Calculated properties

Compound  Space group  Theory  Electronic band gap at the r2SCAN+SOC level [eV]  lab value
monoclinic C₂₃H₁₉N₃S₂  C2  r²SCAN + SOC  2.66  -
orthorhombic Rb₂Te₂  Pbam  r²SCAN + SOC  1.14  -
orthorhombic Cs₈Bi₂Te  Immm  r²SCAN + SOC  0.42  -
Ga2TiF6  P-3m1  r²SCAN + SOC  0.58  -
tetragonal Hg₂SnSe₄  I4̄2m  r²SCAN + SOC  0.55  -
monoclinic SrBiO₃  C2/c  r²SCAN + SOC  0.84  -
triclinic C₁₉H₁₄N₂O₃  P1̄  r²SCAN + SOC  2.99  -
NaS3  P21/c  r²SCAN + SOC  0.96  -
Fr3IF2  Immm  r²SCAN + SOC  3.96  -
C4H14Br4N2Pd  P21/c  r²SCAN + SOC  1.27  -
w-boron nitride  P6₃mc  r²SCAN + SOC  5.75  BN (hexagonal, P63/mmc): band gap 6.4 eV (approximate)
orthorhombic Na₂AgAlP₂  Ibam  r²SCAN + SOC  1.53  -
rhombohedral CsSbO₃  R3̄  r²SCAN + SOC  3.41  -
chalcopyrite copper aluminium diselenide  -  r²SCAN + SOC  1.48  band gap 2.7 eV
SrTa4O11  P6322  r²SCAN + SOC  3.84  -
tetragonal NaAcF₄  P4/mmm  r²SCAN + SOC  6.98  -